DFT results

VGaAsO in P4/nmm by r2SCAN meta-GGA → EFG V_zz (V) 4.88 ×10²¹ V/m², EFG asymmetry parameter η at the V site 0.14, magnitude of the V quadrupole coupling constant 6.14 MHz, highest ν_NQR(V) 1.31 MHz, EFG V_zz (Ga) -2.14 ×10²¹ V/m², EFG asymmetry parameter η at the Ga site 0.09
monoclinic Ag₂HgGeTeSe₃ in Cm, #8 by r2SCAN+rVV10 → rigidity modulus 12.6 GPa, Young's modulus E 33.9 GPa, lateral contraction ratio ν 0.35, crystallographic density D_x 6.53 g/cm³, hydrostatic bulk modulus 36.4 GPa, universal anisotropy 1.1